formula; symmetry; theory; unit cell volume (Z = 2) [Å³]
Y5Bi3; I4/mmm; r2SCAN+rVV10; 481.4